{"formula": "magnesium tantalum vanadium oxide (MgTaV2O6)", "sg": "P1", "xc": "r2SCAN+U", "elastic constant C44 [GPa]": 86.7, "elastic constant C55 [GPa]": 82.3, "elastic constant C66 [GPa]": 79.8, "elastic constant C14 [GPa]": 0.5, "elastic constant C15 [GPa]": -0.2, "elastic constant C16 [GPa]": 3.3}
{"formula": "sodium zirconium molybdenum oxide (Na4ZrMo4O16)", "sg": "I4_1/a", "xc": "r2SCAN", "elastic constant C11 [GPa]": 87.0, "elastic constant C12 [GPa]": 35.0, "elastic constant C13 [GPa]": 42.1, "elastic constant C33 [GPa]": 75.7, "elastic constant C44 [GPa]": 22.5, "elastic constant C66 [GPa]": 21.8}
{"formula": "Ni-Pt-Ga compound Ni3PtGa4", "sg": "R3", "xc": "r2SCAN", "elastic constant C11 [GPa]": 250, "elastic constant C12 [GPa]": 120, "elastic constant C13 [GPa]": 131, "elastic constant C33 [GPa]": 255, "elastic constant C44 [GPa]": 73.4, "elastic constant C14 [GPa]": 2.4}
{"formula": "As1 Cu2 O5", "sg": "Pc", "xc": "r2SCAN", "elastic constant C11 [GPa]": 159, "elastic constant C12 [GPa]": 51.4, "elastic constant C13 [GPa]": 55.7, "elastic constant C22 [GPa]": 87.6, "elastic constant C23 [GPa]": 33.7, "elastic constant C33 [GPa]": 149}
{"formula": "Y-Ga-Al compound YGaAl2", "sg": "P4/mmm", "xc": "r2SCAN", "elastic constant C11 [GPa]": 168, "elastic constant C12 [GPa]": 41.7, "elastic constant C13 [GPa]": 34.0, "elastic constant C33 [GPa]": 144, "elastic constant C44 [GPa]": 58.9, "elastic constant C66 [GPa]": 59.3}
{"formula": "V-Mn-Ga compound V2Mn3Ga", "sg": "Cmmm", "xc": "r2SCAN", "elastic constant C11 [GPa]": 217, "elastic constant C12 [GPa]": 10.7, "elastic constant C13 [GPa]": 56.0, "elastic constant C22 [GPa]": 220, "elastic constant C23 [GPa]": 67.6, "elastic constant C33 [GPa]": 155}
{"formula": "Zr3Pd4Sb4", "sg": "Pm", "xc": "r2SCAN", "elastic constant C44 [GPa]": 45.4, "elastic constant C55 [GPa]": 39.0, "elastic constant C66 [GPa]": 49.9, "elastic constant C15 [GPa]": 0.5, "elastic constant C25 [GPa]": 6.1, "elastic constant C35 [GPa]": 1.7}
{"formula": "V2CrB6", "sg": "P6/mmm", "xc": "r2SCAN", "elastic constant C11 [GPa]": 683, "elastic constant C12 [GPa]": 114, "elastic constant C13 [GPa]": 106, "elastic constant C33 [GPa]": 470, "elastic constant C44 [GPa]": 208}
{"formula": "TiIrS4", "sg": "P2/m", "xc": "r2SCAN+rVV10", "elastic constant C11 [GPa]": 139, "elastic constant C12 [GPa]": 20.7, "elastic constant C13 [GPa]": 32.5, "elastic constant C22 [GPa]": 190, "elastic constant C23 [GPa]": 28.0, "elastic constant C33 [GPa]": 39.0}
{"formula": "Ir3B2", "sg": "Fdd2", "xc": "r2SCAN", "elastic constant C11 [GPa]": 458, "elastic constant C12 [GPa]": 160, "elastic constant C13 [GPa]": 216, "elastic constant C22 [GPa]": 455, "elastic constant C23 [GPa]": 282, "elastic constant C33 [GPa]": 443}
{"formula": "scandium hafnium nitride (Sc3Hf4N8)", "sg": "C2/m", "xc": "r2SCAN", "elastic constant C44 [GPa]": 164, "elastic constant C55 [GPa]": 169, "elastic constant C66 [GPa]": 171, "elastic constant C15 [GPa]": -10.5, "elastic constant C25 [GPa]": 2.0, "elastic constant C35 [GPa]": -9.8}
{"formula": "nickel silicide (Ni5Si)", "sg": "Cmmm", "xc": "r2SCAN", "elastic constant C44 [GPa]": 142, "elastic constant C55 [GPa]": 133, "elastic constant C66 [GPa]": 141}